Calculated properties

Compound	Symmetry	Method	Result
Ca3Ag2Ga	P4/mmm	optB86b-vdW	unit cell volume (6 atoms) 146.0 Å³
WCrNi6	Pmm2	DFT-PBEsol	conventional cell volume (8 atoms) 88.37 Å³
spinel Al2CdO4	-	SevenNet-0+D3(BJ) (machine-learned potential)	unit cell volume (56 atoms) 596.3 Å³; volume per atom 10.65 Å³
Ni5Co6Rh	No. 156	DFT-PBE	conventional cell volume 135.3 Å³; number of formula units Z 1
Ga2PdY	No. 63	DFT-PBE	unit-cell volume (Z = 4) 299.8 Å³
Ga5InP3Sb3	No. 156	PET-OMat-S (machine-learned potential)	unit-cell volume 315.6 Å³; number of formula units Z 1
HfGeO4	Pmmm	DFT-r2SCAN	unit cell volume (12 atoms) 132.2 Å³
Ba3Pd3Zn3CdSi2	Cm	DFT-PBEsol	unit cell volume (24 atoms) 571.4 Å³
NaMg4As3	R-3m	DFT-r2SCAN	unit cell volume (hexagonal axes, 24 atoms) 555.6 Å³
TaKSeS	No. 186	r²SCAN+rVV10	unit-cell volume (8 atoms) 167.4 Å³
ZrSnBr6	No. 12	rev-vdW-DF2	unit cell volume (Z = 2) 526.6 Å³
TiLiRbO3	No. 63	DFT-PBEsol	unit cell volume (24 atoms) 312.5 Å³
AlSc2YN4	No. 119	DFT-PBEsol	cell volume V (Z = 2) 183.6 Å³
chalcopyrite CuBS2	-	DFT-r2SCAN	unit-cell volume 224.8 Å³; number of formula units Z 4; volume per atom 14.05 Å³
Ru4WV5	No. 123	DFT-r2SCAN	unit cell volume 135.5 Å³; number of formula units Z 1
RuZr3	No. 71	PET-OMat-S (machine-learned potential)	cell volume V (8 atoms) 161.3 Å³; volume per atom 20.17 Å³
Pd2Co4Fe2Mn	No. 156	DFT-PBEsol	volume of the unit cell (Z = 1) 104.6 Å³; volume per atom 11.63 Å³
ScF3	P6/mmm	DFT-r2SCAN	unit cell volume (Z = 3) 214.2 Å³
GaTl2NaF6	No. 225	DFT-r2SCAN	cell volume 593.6 Å³; number of atoms in the cell 40; volume per atom 14.84 Å³
PdIrSc2	No. 225	DFT-PBEsol	unit cell volume (16 atoms) 268.2 Å³
In2Al2P3As	Cm	GFN1-xTB (tight binding)	cell volume V (16 atoms) 378.7 Å³; volume per atom 23.67 Å³
TaNbBa2O6	No. 123	MACE-MPA-0 (machine-learned potential)	cell volume 142.3 Å³; number of atoms in the cell 10
ULiRbSe3	No. 63	r²SCAN+rVV10	volume of the unit cell (Z = 4) 677.3 Å³
NbV4B4	No. 87	DFT-r2SCAN	unit cell volume (Z = 2) 200.1 Å³